DFT results

r2SCAN run on Ba2Pt6SiP in R-3m, No. 166 finished: colour CIELAB (L*) = 75, colour CIELAB (a*) = 0.00, colour CIELAB (b*) = 1, colour CIELAB (C*) = 1
r2SCAN run on Ca2Mg3Ag2 in C2/m finished: colour CIELAB (L*) = 90, colour CIELAB (a*) = 0.00, colour CIELAB (b*) = 2, colour CIELAB (C*) = 2
r2SCAN run on ScZrAu2Ga2 in P-6m2 finished: colour CIELAB (L*) = 76, colour CIELAB (a*) = 1, colour CIELAB (b*) = 5, colour CIELAB (C*) = 5
r2SCAN run on MgRh2Sb in Fm-3m finished: colour CIELAB (L*) = 71, colour CIELAB (a*) = -3, colour CIELAB (b*) = 2, colour CIELAB (C*) = 3
r²SCAN+rVV10 run on MgSc6Te8 in Fm-3m, No. 225 finished: colour CIELAB (L*) = 62, colour CIELAB (a*) = -3, colour CIELAB (b*) = -11, colour CIELAB (C*) = 11
r2SCAN run on Ca2Pt2Ag in Immm, No. 71 finished: colour CIELAB (L*) = 73, colour CIELAB (a*) = 1, colour CIELAB (b*) = 4, colour CIELAB (C*) = 4
r2SCAN run on D019 MoIr3 finished: colour CIELAB (L*) = 82, colour CIELAB (a*) = 0.00, colour CIELAB (b*) = -2, colour CIELAB (C*) = 2
r2SCAN run on Sc3Pd2Cu in P-3m1 finished: colour CIELAB (L*) = 70, colour CIELAB (a*) = 14, colour CIELAB (b*) = 22, colour CIELAB (C*) = 26
r2SCAN run on Ca7Mg in Fm-3m, No. 225 finished: colour CIELAB (L*) = 90, colour CIELAB (a*) = -2, colour CIELAB (b*) = 7, colour CIELAB (C*) = 8
r2SCAN run on Pd5Pt6Bi in Immm finished: colour CIELAB (L*) = 86, colour CIELAB (a*) = 0.00, colour CIELAB (b*) = 4, colour CIELAB (C*) = 4
r²SCAN+rVV10 run on La4PtPTe2 in P2/m finished: colour CIELAB (L*) = 59, colour CIELAB (a*) = -3, colour CIELAB (b*) = -6, colour CIELAB (C*) = 7
r2SCAN run on BaMgPd2 in R-3m, No. 166 finished: colour CIELAB (L*) = 71, colour CIELAB (a*) = 3, colour CIELAB (b*) = 1, colour CIELAB (C*) = 3
r2SCAN run on ScCuAuGa in F-43m, No. 216 finished: colour CIELAB (L*) = 82, colour CIELAB (a*) = 2, colour CIELAB (b*) = 14, colour CIELAB (C*) = 14
r2SCAN run on AgTi4S8 in F-43m, No. 216 finished: colour CIELAB (L*) = 64, colour CIELAB (a*) = 0.00, colour CIELAB (b*) = 4, colour CIELAB (C*) = 4
r2SCAN run on FeNi4Rh4 in I4/mmm, No. 139 finished: colour CIELAB (L*) = 87, colour CIELAB (a*) = 1, colour CIELAB (b*) = 2, colour CIELAB (C*) = 3
r2SCAN run on Y2Pd2In in Immm, No. 71 finished: colour CIELAB (L*) = 76, colour CIELAB (a*) = 2, colour CIELAB (b*) = 13, colour CIELAB (C*) = 14
r2SCAN run on TiNiRhAu in Pmmm, No. 47 finished: colour CIELAB (L*) = 85, colour CIELAB (a*) = -2, colour CIELAB (b*) = 0.00, colour CIELAB (C*) = 2
r2SCAN run on Sr2In5Sn4 in C2/m, No. 12 finished: colour CIELAB (L*) = 85, colour CIELAB (a*) = 1, colour CIELAB (b*) = -1, colour CIELAB (C*) = 1
r2SCAN run on Zr2Rh5Sb in Pbam finished: colour CIELAB (L*) = 79, colour CIELAB (a*) = 0.00, colour CIELAB (b*) = 1, colour CIELAB (C*) = 1
r2SCAN run on Ti5TaOs4 in P4/mmm finished: colour CIELAB (L*) = 79, colour CIELAB (a*) = 0.00, colour CIELAB (b*) = -4, colour CIELAB (C*) = 4
r²SCAN+rVV10 run on Ba2GaBi3 in Pmm2, No. 25 finished: colour CIELAB (L*) = 72, colour CIELAB (a*) = -1, colour CIELAB (b*) = -1, colour CIELAB (C*) = 1
r2SCAN run on Ni2RhSb in I-4m2, No. 119 finished: colour CIELAB (L*) = 80, colour CIELAB (a*) = 0.00, colour CIELAB (b*) = 9, colour CIELAB (C*) = 9
r2SCAN run on Hf2Pd9Ga in P4/mmm, No. 123 finished: colour CIELAB (L*) = 82, colour CIELAB (a*) = -1, colour CIELAB (b*) = -1, colour CIELAB (C*) = 1
r2SCAN run on CaAgAu2 in P4/mmm, No. 123 finished: colour CIELAB (L*) = 85, colour CIELAB (a*) = -3, colour CIELAB (b*) = 14, colour CIELAB (C*) = 15